1. ScB₂(101̄1)/trigonal GeO₂(101̄1) interface: r2SCAN+rVV10 (remark: this method failed a lab check: work of separation) work of separation W_sep 2.73 J m⁻²
2. Na₃CoO₃ (P1̄, #2): hybrid DFT (HSE06) calculated energy band gap 3.49 eV
3. MgGa₂Te₄ (P4̄2m, #111), T/K = 300: r2SCAN+rVV10 frequency at 50% cumulative lattice thermal conductivity for 100 nm grains 43 1/cm, frequency at 90% cumulative lattice thermal conductivity for 100 nm grains 89 1/cm
4. Na₃AlSe₃ (P2₁/c, #14): r2SCAN+rVV10 shifted to the HSE06 gap long-wavelength limit of the optical refractive index n_∞ 2.06, electronic part of the relative permittivity (ε_el) 4.23, n(589 nm) 2.14, birefringence in the long-wavelength limit 0.023, birefringence Δn at 589 nm 0.028, V_d 17
5. Na₂LaSbS₄ (Imma, #74): DFT (r2SCAN) mean Bader basin volume V_Bader of Na 9.7 Å^3, mean Bader basin volume V_Bader of La 20.9 Å^3, mean Bader basin volume V_Bader of Sb 20.6 Å^3, mean Bader basin volume V_Bader of S 33.2 Å^3
6. MgCd₃SSe₃ (P3m1, #156): DFT-PBEsol calculated energy band gap 0.97 eV
7. Ac₃Al₂CrO₉ (P3̄m1, #164): r2SCAN+U enthalpy of formation -3.52 eV per atom
8. Mo₃S₃SeTe₂ (Cm, #8): TM (remark: doubtful: it includes the strain energy of another functional's geometry) enthalpy of formation -0.71 eV per atom